DFT results

Formula; Space group; Theory; Result
Ga3Ni2; P-3m1; vdW-DF2; volume of the unit cell (5 atoms) 79.51 Å³
Cu3ScIn2O6; C2/m; DFT (LDA); "conventional cell volume 308.9 Å³; number of atoms in the cell 24"